Computed values

- NdSbO4 (P21/c): DFT-r2SCAN unit cell volume (24 atoms) 319.9 Å³
- beta-quartz GeO2 (P6222): PET-MAD-S 1.6 (machine-learned potential) unit cell volume 147.6 Å³, number of formula units Z 3
- La3Al4GaSnO14 (C2): DFT-r2SCAN unit cell volume (46 atoms) 591.8 Å³
- In6P3Sb2As (C2/m): DFT-HSE06 unit cell volume 561.1 Å³, number of atoms in the cell 24, volume per atom 23.38 Å³